Simulation summary

At the r2SCAN level, Ni4GaGe3 (space group P21/m) shows a net moment of 0.00 μB/formula unit.
At the r2SCAN level, BaHfF6 (space group R-3) shows a net moment of 0.00 μB/formula unit.
According to r2SCAN, rhombohedral RbNbO3 (rubidium niobate) (space group R3m, No. 160) has a net moment of 0.00 μB/formula unit.
According to r2SCAN, La3Al2Si2 (space group Immm) has a net moment of 0.00 μB/formula unit.